cubic TaW2 intermetallic (Fd-3m) | r2SCAN | density: 17.59 g/cm³ | energy above competing phases: 185 meV/atom | cohesive energy: 7.90 eV/atom | states at Fermi level: 0.74 per eV per atom